Q: What does DFT-PBEsol give for CdAs2O6 (space group P-31m)?
A: The cell volume is 100.8 Å³ and the number of atoms in the cell is 9.

Q: What does DFT-r2SCAN give for CaY3 (space group P-6m2, No. 187)?
A: The cell volume is 141.6 Å³ and the number of formula units Z is 1.

Q: What does DFT-PBEsol give for Zr4AuIn (space group P2/m)?
A: The cell volume (6 atoms) is 124.7 Å³.

Q: What does DFT-r2SCAN give for GeHfO6Ti (space group Imm2, No. 44)?
A: The cell volume (18 atoms) is 174.0 Å³.

Q: What does DFT-r2SCAN give for InLaSe2 (space group P21, No. 4)?
A: The cell volume is 220.0 Å³ and the number of atoms in the cell is 8.

Q: What does DFT-r2SCAN give for Ba2Ni2SbSn3 (space group Pmma, No. 51)?
A: The cell volume (16 atoms) is 420.5 Å³.

Q: What does DFT-HSE06 give for BeSe4Zn3 (space group P-43m, No. 215)?
A: The cell volume is 172.0 Å³ and the number of atoms in the cell is 8.

Task: estimate the r²SCAN+D3(BJ) result for AuCu2SiS4 (space group I-42m).
Answer: cell volume 291.4 Å³ and number of atoms in the cell 16

Task: estimate the DFT-HSE06 result for Be4SeO7 (space group R3).
Answer: cell volume (hexagonal axes, 36 atoms) 304.7 Å³

Task: estimate the PET-OMat-S (machine-learned potential) result for Ir3Ti4 (space group R-3, No. 148).
Answer: cell volume (hexagonal axes, Z = 6) 635.9 Å³

Q: What does DFT-r2SCAN give for Pb6S3Se4Sn2Te (space group Cm, No. 8)?
A: The cell volume is 924.7 Å³ and the number of formula units Z is 2.

Task: estimate the SG4 result for CuHf6Te2 (space group P-62m, No. 189).
Answer: cell volume (9 atoms) 181.2 Å³

Q: What does GFN1-xTB (tight binding) give for C6Ge4SiSn (space group Cm, No. 8)?
A: The cell volume (Z = 2) is 295.1 Å³.

Task: estimate the DFT-PBE result for Pb2HgCrO6 (space group P-1).
Answer: cell volume (Z = 2) 373.6 Å³

Q: What does DFT-HSE06 give for CoF6K2Pd (space group I4/m, No. 87)?
A: The cell volume is 292.4 Å³, the number of atoms in the cell is 20 and the volume per atom is 14.62 Å³.

Q: What does DFT-r2SCAN give for Cu3NiSe3Te (space group R3m, No. 160)?
A: The cell volume (hexagonal axes) is 509.1 Å³, the number of atoms in the cell is 24 and the volume per atom is 21.21 Å³.

Task: estimate the MACE-MPA-0 (machine-learned potential) result for BInSb2 (space group P3m1, No. 156).
Answer: cell volume 105.1 Å³, number of formula units Z 1 and volume per atom 26.28 Å³

Task: estimate the HISS result for Nb (space group Fd-3m, No. 227).
Answer: cell volume 443.1 Å³ and number of atoms in the cell 24

Task: estimate the PW91 result for bcc Rb.
Answer: cell volume (2 atoms) 181.2 Å³ and volume per atom 90.58 Å³

Task: estimate the optB86b-vdW result for Ag2Sc (space group I4/mmm, No. 139).
Answer: cell volume (Z = 2) 110.1 Å³

Task: estimate the r²SCAN+U result for CrO5V2 (space group Cc, No. 9).
Answer: cell volume (32 atoms) 325.1 Å³

Task: estimate the r²SCAN+rVV10 result for HfPt3Se10Sn (space group P3m1, No. 156).
Answer: cell volume (Z = 1) 344.2 Å³

Q: What does PET-MAD-S 1.6 (machine-learned potential) give for Ag5CuHf6 (space group Cmm2, No. 35)?
A: The cell volume is 453.5 Å³ and the number of atoms in the cell is 24.

Task: estimate the HSEsol result for GaLu3Zn2 (space group P4/mmm, No. 123).
Answer: cell volume (6 atoms) 124.3 Å³

Q: What does r²SCAN+rVV10 give for Bi3CaO6 (space group R-3, No. 148)?
A: The cell volume (hexagonal axes) is 946.8 Å³, the number of formula units Z is 6 and the volume per atom is 15.78 Å³.

Q: What does DFT-PBEsol give for Br6K3La (space group R-3, No. 148)?
A: The cell volume (hexagonal axes, Z = 3) is 1194 Å³.

Task: estimate the PET-MAD-S 1.6 (machine-learned potential) result for Si4Ge3Sn (space group P3m1).
Answer: cell volume 182.0 Å³, number of atoms in the cell 8 and volume per atom 22.76 Å³

Q: What does LAK give for CdGeIn2O6 (space group P-6m2, No. 187)?
A: The cell volume is 135.1 Å³ and the number of formula units Z is 1.

Q: What does SOGGA11 give for Ga3AlNSb3 (space group Pm)?
A: The cell volume (Z = 1) is 185.1 Å³.

Q: What does DFT-PBEsol give for Hf3VSi4Ge4 (space group C222)?
A: The cell volume is 376.8 Å³, the number of atoms in the cell is 24 and the volume per atom is 15.70 Å³.

Task: estimate the r²SCAN+U result for Li3FeO3 (space group Pnma).
Answer: cell volume (28 atoms) 277.5 Å³

Task: estimate the PBE+D3(BJ) result for AuGeLi (space group P63/mmc, No. 194).
Answer: cell volume 97.70 Å³ and number of formula units Z 2